DFT results

Ni2VSi3 (P-4m2) / PET-OMat-S (machine-learned potential) / ΔEf -0.4 eV/atom
OsKONCl5 (P21/m) / r2SCAN+rVV10 / hull distance 17 meV/atom / cohesive energy per atom 3.67 eV/atom / crystallographic density Dx 3.37 g/cm³ / spin-orbit-corrected formation energy per atom -1.028 eV/atom
CoNiMgO4 (Imma) / r2SCAN+U / mean atoms-in-molecules (AIM) basin volume for Mg 5.2 Å³ / mean atoms-in-molecules (AIM) basin volume for Ni 7.6 Å³ / mean atoms-in-molecules (AIM) basin volume for Co 7.1 Å³ / mean atoms-in-molecules (AIM) basin volume for O 12.0 Å³
melt-quenched amorphous Hf-La-Al-Ti-O (cation ratio Hf:La:Al:Ti = 54:24:11:11) / r2SCAN+rVV10 (remark: a learned potential made the glass; this method failed its lab check; its conductivities tend to be low) / thermal conductivity at room temperature from Allen-Feldman theory 0.791 W/m·K / thermal diffusivity (300 K) 0.329 mm²/s
CuLu3O6 (P-1) / hybrid DFT (HSE06) / computed Eg^dir 2.243 eV
Rb3Tl2I5 (C2/m), interstitial Tl / r2SCAN+rVV10 with HSE06 band edges / ZPL energy for hole capture by the 0 charge state 2.52 eV / lattice reorganization energy λ (h⁺ capture, initial q = 0) 0.89 eV / emission peak energy for radiative hole capture in charge state 0 1.64 eV / FWHM at room temperature of the luminescence from hole capture by a centre of charge 0 0.50 eV
NbGe2 (niobium digermanide) (I4/mmm) / DFT-LDA / minimum optical phonon frequency ω_min at the Γ point (imaginary modes negative) 165.2 1/cm
MoBa3NaO6 (C2/c) / r2SCAN+U / effective electron mass at 21° to the ab-plane normal 0.98 m_0 / electron effective mass along an axis tilted 13 degrees from [10−1] 1.9 m_0 / me*[010] 3.8 m_0
Pt2Pd3 (I4/mmm) / DFT (r2SCAN) / unscreened plasma energy of the conduction electrons 6.94 eV / minimum unscreened plasma energy over polarizations 6.50 eV / Q_LSP (−ε′/ε″) at 633 nm 1.1 / solar absorptance of an opaque sample 22 % / luminous transmittance T_lum for a 10 nm thin film 20 % / spectral width of the indefinite-permittivity range 0.00 eV
PbY2CdO6 (R3) / SevenNet-l3i5 (machine-learned potential) / minimum optical phonon frequency ω_min at the Γ point (imaginary modes negative) 86.74 1/cm
amorphous SiO2/largely crystalline HfO2 with an oxide layer of 50% In and 50% Zr / DFT (r2SCAN) (remark: a learned potential made the glass) / Vt shift -0.121 V / thickness increase 2.538 Å / excess energy per cation over the crystalline oxide 0.472 eV
Sc2S3 (C2/c) / r2SCAN + spin-orbit coupling / undoped thermopower at 900 K with ∇T along the direction of best electrical conduction -272 μV/K / S (undoped, second-best conducting axis, 600 K) -519 μV/K / S (undoped, second-best conducting axis, 900 K) -470 μV/K / thermopower S at 900 K (undoped, direction of third-highest electrical conductivity) -237 μV/K
monoclinic Ga2S3 (Cc) / r2SCAN + spin-orbit coupling / valence-band spin splitting 0.00 meV / linear spin-splitting coefficient for holes 0.05 eV Å / conduction-band spin splitting Δc 0.00 meV
GaCu4La (Cmmm) / DFT (r2SCAN) / bulk modulus B 106 GPa
ThNi2(10-10) contact on RbNdSe2(10-11) / r2SCAN+rVV10 with HSE06 band edges (remark: this method failed a lab check: a barrier's change between two metals on one substrate; 4f levels left out) / Schottky barrier to the conduction band 0.52 eV / Schottky barrier to the valence band 1.99 eV
NiSi/Si(110), with Sr segregation / DFT (r2SCAN) / energy per unit interface area 1.06 J/m²
Zn3AuCu2 (Immm), (132) surface / DFT (r2SCAN) / surface energy γ 1.1 J/m²
Li2AcAlTe3S (Cm) / MACE-MPA-0 (machine-learned potential) / ΔEf -1.2 eV/atom
In5Ni6Mg (Immm) / DFT (r2SCAN) / DOS(EF) 0.45 per eV per atom
ordered Sr2.5Ca0.5Ag (Immm) / DFT (r2SCAN) / Ag 4d electron count per atom (filled states) 9.9 / occupied Ag 4d band center relative to the Fermi level -5.15 eV
Al2Sr3P4 (C2/c) / r2SCAN + spin-orbit coupling / undoped electrical conductivity over relaxation time along the best-conducting direction at 900 K 0.00037 ×10¹⁸ per Ω m s / undoped electrical conductivity normalised by relaxation time τ (second principal axis, 900 K) 0.00017 ×10¹⁸ per Ω m s / σ3/τ (undoped, 900 K) 0.00011 ×10¹⁸ per Ω m s
Cu2ZrP2 (P-3m1) / r2SCAN + spin-orbit coupling (remark: The undoped crystal's own electrons and holes change the coefficient by 10 μV/K or more up to 10²¹ per cm³ at 300 K, up to 10²¹ at 600 K and up to 10²¹ at 900 K, and the second set's often at heavier doping and lower temperature too. Those values, of which some even have their sign reversed, hang on the overlap, and on giving electrons and holes the same relaxation time. r2SCAN can close a real gap. HSE06 gives these bands no gap) / ratio of electrical conductivity to relaxation time at room temperature without doping 150 ×10¹⁸ per Ω m s / ratio of electrical conductivity to relaxation time at 600 K without doping 150 ×10¹⁸ per Ω m s / ratio of electrical conductivity to relaxation time at 900 K without doping 150 ×10¹⁸ per Ω m s
NiMg3O4 (Pm-3m) / r2SCAN+U (remark: without scattering by spins) / r2SCAN+U phonon thermal conductivity in the a direction at room temperature from Boltzmann transport theory 38.11 W/m·K / lattice thermal conductivity along the b axis at room temperature (BTE, r2SCAN+U) 38.11 W/m·K / c-axis lattice thermal conductivity at room temperature from the Boltzmann transport equation with r2SCAN+U 38.11 W/m·K / largest eigenvalue of κ_lat (r2SCAN+U, phonon BTE, T = 300 K) 38.11 W/m·K / average lattice thermal conductivity of the isotopically pure crystal at room temperature (BTE, r2SCAN+U) 40.18 W/m·K
AgSrSi (I-4m2), neutral V(Sr) center (next to 8 Ag and 4 Si), 30-atom supercell, elemental reference states / DFT (r2SCAN) / ΔEf 3.1 eV